DFT results

Calculations on amorphous Sn-Zn-Hf-Ge-O (cation ratio Sn:Zn:Hf:Ge = 68:14:12:6) with r²SCAN+rVV10 (remark: a learned potential made the glass; this method failed its lab check; its conductivities tend to be low) yield a Allen-Feldman thermal conductivity (600 K) of 0.924 W/(m K).